Compound, Space group, System, Theory, Result
magnesium tin oxide (Mg2Sn3O8), P63mc, -, r2SCAN+U, "four-phonon contribution to the total scattering rate of heat-carrying phonons at 300 K (BTE, r2SCAN+U) 3.0 %; relative increase in r²SCAN+U κph at T = 300 K with isotope scattering switched off 2.2 %"
MgFe2O4, Fd-3m, temperature: 300, r2SCAN+U, "four-phonon contribution to the total scattering rate of heat-carrying phonons at 300 K (BTE, r2SCAN+U) 5.1 %; MFP above which phonons contribute half of κL at 300 K from the Boltzmann transport equation with r²SCAN+U 146.3 nm"